CoMn(PO4)2 [P1, triclinic] | r2SCAN+U | mean electron effective mass 5.60 electron masses
Ca3Mg2Cu2As4 [P-3m1] | vdW-DF-cx | mean electron effective mass 0.41 electron masses
P2N7H12Cl [P-1, triclinic] | r2SCAN+rVV10 | mean electron effective mass 0.50 electron masses
CrNbMoO6 [C2/c, monoclinic] | r2SCAN+U | mean electron effective mass 2.50 electron masses
Ta2Se9 [P-1, triclinic] | r2SCAN+rVV10 | mean electron effective mass 1.40 electron masses
PtSbP [P213, cubic] | DFT-r2SCAN | mean electron effective mass 0.22 electron masses
RbNaCoO3 [C2/c, monoclinic] | r2SCAN+U | mean electron effective mass 2.10 electron masses
Ga4Al2P3As3 [Pm, monoclinic] | DFT-PBEsol (remark: doubtful) | mean electron effective mass 0.17 electron masses
NaFe2(SO3)2(OH)·H2O [P-1, triclinic] | r2SCAN+U+rVV10 | mean electron effective mass 5.20 electron masses
Ni2NbBO6 [Pnma, orthorhombic] | r2SCAN+U | mean electron effective mass 9.60 electron masses
Sr2CrTiO6 [C2/m, monoclinic] | r2SCAN+U | mean electron effective mass 0.73 electron masses
Y6MnSi2S14 [P3, trigonal] | DFT-r2SCAN | mean electron effective mass 1.00 electron masses
BaPtS2 [Cmcm, orthorhombic] | r2SCAN+rVV10 | mean electron effective mass 0.64 electron masses
Pb4SnTe5 [Immm, orthorhombic] | DFT-PBEsol (remark: doubtful) | mean electron effective mass 0.12 electron masses
TiSn3C4 [P3m1, trigonal] | DFT-r2SCAN | mean electron effective mass 0.67 electron masses
RbAu2PSe4 [I222], +0.75% biaxial strain in the (001) plane | DFT-r2SCAN | mean electron effective mass 0.79 electron masses